First-principles data

## tetragonal CoZnZr₂ (P4/mmm)
r2SCAN meta-GGA results
λ at the reflectance dip: 420 nm
reflectance at the dip: 45 %

## Sr3Au4Sn7 (C2/m)
r2SCAN meta-GGA results
nearest-neighbour Au–Sn distance: 2.74 Å
nearest-neighbour Sr–Sn distance: 3.39 Å
nearest-neighbour Sr–Au distance: 3.41 Å

## monoclinic AgCoLa₃ (C2/m)
r2SCAN meta-GGA results
reflectance at 450 nm: 57 %
reflectance at 550 nm: 58 %
reflectance at 633 nm: 60 %
reflectance at 650 nm: 61 %

## rhombohedral AgCl₆Cu (R3̄), 4.5 GPa
r2SCAN meta-GGA results
calculated band gap: 0.00 eV

## hexagonal Al₃Ca₂Rh (P6₃/mmc)
r2SCAN meta-GGA results
spectral width of the hyperbolic regime: 0.00 eV
average interband ε₂ between 800 and 2500 nm: 26

## orthorhombic AlGaLa₂ (Amm2)
r2SCAN meta-GGA results
shear modulus: 15.6 GPa
Young's modulus: 41.9 GPa
Poisson's ratio ν: 0.35
crystal density: 5.39 g/cm³
modulus of hydrostatic compression: 45.6 GPa
universal anisotropic index: 13

## Si4GeC3 (P-43m), +0.8% biaxial strain in the (001) plane
optB88-vdW results
frequency of the lowest Γ-point optical mode (negative values denote imaginary frequencies): 217.2 cm⁻¹

## melt-quenched amorphous tin zinc gallium germanium oxide (Zn/(Sn+Zn+Ga+Ge) = 0.15, Ga/(Sn+Zn+Ga+Ge) = 0.12, Ge/(Sn+Zn+Ga+Ge) = 0.07)
r²SCAN with HSE06's shift results
remark: a learned potential made the glass
real part of the refractive index at 633 nm: 2.040

## orthorhombic In₂P₄Sr₃ (Pnnm)
r²SCAN and r²SCAN+rVV10 results
highest LO frequency of the IR-active modes: 332 cm⁻¹

## rhombohedral As₂Ba₃O₈ (R3̄m), vacant As site (Va_As), at the defect's most favorable μ limit
r²SCAN with HSE06 band edges results
ΔEf(q = +2) with the Fermi energy at the VBM: -1.22 eV
ΔEf(q = +1) with the Fermi energy at the VBM: 0.91 eV
ΔEf(q = 0) with the Fermi energy at the VBM: 4.12 eV
ΔEf(q = -1) with the Fermi energy at the VBM: 7.11 eV
ΔEf(q = -2) with the Fermi energy at the VBM: 10.75 eV

## tetragonal P₂ScV₂Zr (I4mm)
r2SCAN meta-GGA results
frequency of the lowest Γ-point optical mode (negative values denote imaginary frequencies): 174.1 cm⁻¹

## MgIn3Ga2 (C2/m)
r2SCAN meta-GGA results
g(EF): 0.37 per eV per atom

## orthorhombic Br₂Cl₂PdTl₂ (Cmmm)
r²SCAN+rVV10 results
EFG tensor eigenvalue Vzz for Cl: 15.6 ×10²¹ V/m²
(Vxx − Vyy)/Vzz at the Cl site: 0.15
absolute value of the nuclear quadrupole coupling constant of chlorine: 30.9 MHz
highest Cl NQR frequency: 15.5 MHz

## monoclinic Cs₃F₇Y (Cm)
r2SCAN meta-GGA results
formation energy relative to the convex hull: 25 meV per atom
E_coh: 4.37 eV per atom
crystal density: 4.13 g/cm³

## triclinic FFeO₄S (P1̄)
r²SCAN+U results
cell volume per atom: 12.2 A^3/atom

## C12H6Li2O4 (P21/c), electrons
HSE06 + SOC results
maximum PF/τ at 300 K: 13 ×10¹⁰ W/(m K² s)
maximum PF/τ at 600 K: 17 ×10¹⁰ W/(m K² s)
maximum PF/τ at 900 K: 18 ×10¹⁰ W/(m K² s)

## Ru2GeSi (P4/mmm)
r2SCAN meta-GGA results
worst-axis ρ0λ: 15.0 ×10⁻¹⁶ Ω m²

## cubic Fe₃MgO₁₂Sr₄ (Im3̄m)
r²SCAN+U results
g(EF): 0.27 per eV per atom

## a-Ti₀.₆P₀.₄O₂.₂ on top of GaN
r²SCAN with hybrid band edges results
remark: a learned potential made the glass
ΔEv (hole barrier): 1.37 eV

## monoclinic GaN₆Ta₃ (C2)
r2SCAN meta-GGA results
calculated band gap: 0.89 eV

## monoclinic GeO₅SnSr(100) slab (C2/c), terminated by O over O and SrSnGeO, from the bulk band edges
r2SCAN meta-GGA results
surface ionization energy: 7.03 eV

## super-Cmcm InSb, +1.2% axial strain in the [100] direction
HSE06 hybrid DFT results
DOS within ~0.4 eV of EF: 0.304 states/eV per atom

## orthorhombic Ba₄BiInO₈ (Cmmm), neutral vacant Ba site (Va_Ba), 4j, frac. coords. 0 0.15 0.5, μ_Ba at the Ba-rich limit
r2SCAN meta-GGA results
Δμ_tot: 0.0 Bohr magnetons

## cubic LaNi₂(110) on cubic AlAs(110)
r²SCAN+rVV10 results
remark: this method failed a lab check: work of separation
interfacial work of separation: 1.93 J m-2

## orthorhombic RuSiZr (Pnma)
r2SCAN meta-GGA results
DOS within ~0.4 eV of EF: 0.434 states/eV per atom
E − E(P6̄2m): 10.55 meV per atom

## rhombohedral CuSr₂Zn (R3m)
r²SCAN+rVV10 results
EFG tensor eigenvalue Vzz for Cu: 3.85 ×10²¹ V/m²
(Vxx − Vyy)/Vzz at the Cu site: 0.00
absolute value of the nuclear quadrupole coupling constant of copper: 20.5 MHz
highest Cu NQR frequency: 10.2 MHz
EFG tensor eigenvalue Vzz for Zn: 5.25 ×10²¹ V/m²
(Vxx − Vyy)/Vzz at the Zn site: 0.00

## TiRhAu (Cmcm)
r2SCAN meta-GGA results
Ti 3d orbital occupancy per atom: 2.8
mean energy of the filled titanium 3d states measured from the Fermi level: -2.36 eV
Rh 4d orbital occupancy per atom: 8.3
mean energy of the filled rhodium 4d states measured from the Fermi level: -2.91 eV
Au 5d orbital occupancy per atom: 9.6
mean energy of the filled gold 5d states measured from the Fermi level: -5.23 eV

## orthorhombic BiInO₄ (Cmmm), +1.5% (001) biaxial strain
vdW-DF3-opt1 results
frequency of the lowest Γ-point optical mode (negative values denote imaginary frequencies): 50.18 cm⁻¹

## Sc2Co12As7 (P-6)
r2SCAN meta-GGA results
μ0M: 0.40 T
spin polarization at the Fermi level: 74 %

## orthorhombic BaCuP₂Sr (Cmc2₁)
DFT-LDA results
remark: doubtful: it relaxed to a cell whose proportions differ from the given one's by over 8%
DOS within ~0.2 eV of EF: 0.601 states/eV per atom

## V6GaSn (Pm-3), 119Sn Mössbauer spectrum
r2SCAN meta-GGA results
tin isomer shift referenced to SnO₂ or CaSnO₃: 1.47 mm/s
electric quadrupole splitting at the tin nucleus: -0.13 mm/s
EFG tensor eigenvalue Vzz for Sn: 1.57 ×10²¹ V/m²
(Vxx − Vyy)/Vzz at the Sn site: 0.00

## rhombohedral AsCdGaS (R3m), substitutional In impurity at the Cd site (In_Cd)
HSE06 hybrid DFT results
charge-state transition level (+/0) referenced to the VBM: 1.39 eV
donor ionization energy (+/0): 0.00 eV